{"formula": "MnRb2H6", "sg": "Fm-3m", "xc": "HSE", "computed electronic band gap [eV]": 4.55}
{"formula": "GaSc3O", "sg": "Cmcm", "xc": "r²SCAN", "rms displacement u_rms of O along [100] at T = 298 K [Å]": 0.076, "b-axis RMS displacement of O at 298 K [Å]": 0.077, "root mean square atomic displacement (O, ∥ c, 298 K) [Å]": 0.072}